crystal	symmetry	method	remark	result
amorphous 83SiO2–17B2O3 (mol%)	-	r2SCAN+rVV10	a learned potential made the glass; the cells have voids	vibrational entropy S_vib at 300 K 1.66 k_B per atom; zero-point vibrational energy (ZPVE) 112 meV per atom
Ca2Ir3AlSi4	P-4m2	r2SCAN	-	formation energy relative to the convex hull 79 meV per atom; E_coh per atom 5.58 eV per atom; Fermi-level density of states 0.49 per eV per atom; unrenormalised electronic heat capacity coefficient 11.6 mJ/(mol K²); calculated density 7.79 g/cm^3; formation energy E_f calculated with spin–orbit coupling (SOC) -0.796 eV per atom